DFT results

r²SCAN gives KGdPdO3 (#12) a volume of the unit cell of 361.9 Å³ and a number of atoms in the cell of 24.

r²SCAN predicts that ScLuS3 (#62) has a volume of the unit cell of 428.3 Å³ and a number of formula units Z of 4.

SOGGA gives A15 V3Ni a volume of the unit cell of 97.52 Å³ and a number of formula units Z of 2.

r²SCAN predicts that AlReO4 (#13) has a volume of the unit cell (Z = 2) of 114.2 Å³ and a volume per atom of 9.520 Å³.

r²SCAN+D3(BJ)-ATM gives ScOBr (Pmmn) a volume of the unit cell of 122.0 Å³ and a number of formula units Z of 2.

r²SCAN gives ScNi4P2 (#166) a volume of the unit cell (hexagonal axes) of 259.6 Å³ and a number of formula units Z of 3.

PET-MAD-S 1.6+D3(BJ) (machine-learned potential) predicts that Hf2SnSe6 (#164) has a volume of the unit cell (Z = 1) of 230.4 Å³ and a volume per atom of 25.60 Å³.

r²SCAN+D3(BJ) gives CsBrF2 (P63/mmc) a volume of the unit cell (8 atoms) of 243.7 Å³ and a volume per atom of 30.46 Å³.